DFT results

## tetragonal Np2O2BrCl in P4mm, #99
r2SCAN+U results
E_hull: 5 meV atom⁻¹
mass density: 8.70 g/cm^3

## monoclinic MnKP4O12 in C2/m, #12
hybrid DFT (HSE06) results
largest absolute integrated magnetization in any Mn atomic sphere: 3.33 μB